DFT results

ZrMoIr6 in P4/mmm | DFT-PBEsol | unit cell volume: 117.8 Å³ | number of atoms in the cell: 8
Ni12Cu2Al13Ge2 in P4/m | DFT-r2SCAN | unit cell volume (29 atoms): 354.1 Å³ | volume per atom: 12.21 Å³
Sc3GaO in Pm-3m | r²SCAN+rVV10 | unit cell volume (Z = 1): 80.90 Å³
TiNi (nickel titanium) in P4/nmm | PET-OMAD-S (machine-learned potential) | unit cell volume (4 atoms): 52.38 Å³ | volume per atom: 13.10 Å³
ScCuS2 in P3m1 | revPBE | unit cell volume: 75.56 Å³ | number of formula units Z: 1 | volume per atom: 18.89 Å³
Sn2Pt3SSe9 in Cm | rev-vdW-DF2 | unit cell volume (Z = 2): 675.4 Å³
Al2Ga2SbAs3 in Cmm2 | SCAN | cell volume V (16 atoms): 388.9 Å³
K3Mn2H2F5 in Immm | r²SCAN+rVV10 | conventional cell volume (Z = 2): 346.3 Å³ | volume per atom: 14.43 Å³